DFT results

YCu4Ga8 in #12, neutral vacancy on the copper sublattice (VCu), 26-atom cell
functional: DFT (LDA)
density of states within about 0.4 eV of the Fermi level: 0.305 states/eV per atom

SrCaRu2Si2 in #99
functional: HSEsol
density of states within about 0.4 eV of the Fermi level: 0.259 states/eV per atom